Calculated properties

Compound; Symmetry; Functional; Result
Nb₃Hg₂; I4/mmm; PET-MAD-S 1.6 (machine-learned potential); "unit cell volume (Z = 2) 191.4 Å³; volume per atom 19.14 Å³"
Ru₂Ir; P3̄m1; MACE-MPA-0 (machine-learned potential); "conventional cell volume 84.33 Å³; number of atoms in the cell 6"
Ca₃Y₃MgSe₈; R3̄m; r²SCAN+rVV10; "unit-cell volume (hexagonal axes) 1157 Å³; number of atoms in the cell 45"
MgCdSnGeO6; R3; SevenNet-0+D3(BJ) (machine-learned potential); "volume of the conventional unit cell (hexagonal axes) 345.8 Å³; number of atoms in the cell 30; volume per atom 11.53 Å³"
Ca2PdCuAl4; Amm2; r2SCAN; "unit cell volume 312.6 Å³; number of formula units Z 2"
MgRh₄Se₈; F4̄3m; r2SCAN; "volume of the unit cell 1154 Å³; number of formula units Z 4"
Ca₂Pt₂Ge; Immm; PBE; "unit cell volume 215.2 Å³; number of atoms in the cell 10"
spinel CuCr₂S₄; -; r2SCAN; "cell volume V 950.9 Å³; number of atoms in the cell 56; volume per atom 16.98 Å³"
Rh₃Al; P6₃/mmc; r2SCAN; "unit cell volume 109.4 Å³; number of atoms in the cell 8; volume per atom 13.67 Å³"
Zr₃RhNi₂Ga₃; P6̄2m; r2SCAN; "unit cell volume 144.5 Å³; number of formula units Z 1; volume per atom 16.05 Å³"
LaMoGa; Pmmn; r2SCAN; "conventional cell volume 1871 Å³; number of formula units Z 26"
Co₂PtNi; I4/mmm; PBEsol; "unit cell volume 93.71 Å³; number of atoms in the cell 8"
rock-salt CaSe; -; SevenNet-0+D3(BJ) (machine-learned potential); unit cell volume (8 atoms) 202.3 Å³
chalcopyrite MgSiN₂; -; PET-MAD-S 1.6 (machine-learned potential); "unit cell volume 169.1 Å³; number of atoms in the cell 16"
TaNbC₂; R3̄m; r2SCAN; "unit cell volume (hexagonal axes) 134.2 Å³; number of atoms in the cell 12"
Cu₆AuZn₂; C2/m; r2SCAN; "unit cell volume 227.0 Å³; number of atoms in the cell 18"